Simulation summary

When monoclinic Ba₈Mn₁₃Pd₃O₄₀ (barium manganese palladium oxide) (space group P2/m, No. 10) (gap: HSE06, wavelength: 589, thickness: 500) is calculated with an independent-particle absorption spectrum (r²SCAN+U, shifted to HSE06's gap), the calculated optical absorption edge minus bandgap is 0.63 eV, the index of refraction at 589 nm is 2.41 and the Δn(589 nm) is 0.246.
When rhombohedral KTaB₂O₆ (space group R-3, No. 148) (temperature: 300) is calculated with Boltzmann equation in PET-MAD, on a structure that the potential relaxed and DFT didn't, the mean lattice thermal conductivity κL at room temperature (BTE, machine learning potential) is 2.62 W/mK, the maximum directional lattice thermal conductivity κ_lat at room temperature (BTE with MLIP force constants) is 3.43 W/mK, the lattice contribution to the thermal conductivity at room temperature, minimized over direction (Boltzmann equation, ML interatomic potential) is 1.02 W/mK, the max-to-min anisotropy ratio of the phonon thermal conductivity at room temperature from BTE calculations with a machine-learned force field is 3.36, the MLIP-BTE average κ_lat at room temperature with no isotope scattering is 2.65 W/mK and the mean frequency-normalised phonon linewidth at room temperature from MLIP-based Boltzmann transport is 3.9 %.